Computed values

orthorhombic Ta₃VOs₂B₃ in No. 51 by DFT (PBE) -> net magnetic moment 0.0 μB per atom
cubic titanium difluoride in No. 225 by DFT (PBE) -> net magnetic moment 0.7 μB per atom
cubic Cs₂GeBr₆ in No. 225 by DFT (PBE) -> net magnetic moment 0.0 μB per atom
orthorhombic CsHg₄P₃ in No. 38 by DFT (r2SCAN) -> net magnetic moment 0.0 μB per atom